First-principles data

compound & space group & theory & colour CIELAB (L*) & colour CIELAB (a*) & colour CIELAB (b*) & colour CIELAB (C*) \\
\hline
Ca4InSn3 & Pmm2 & r2SCAN meta-GGA & 74 & -5 & -1 & 5 \\
Rb2Mg5Tl3 & I4/mmm & r2SCAN meta-GGA & 82 & 1 & -1 & 2 \\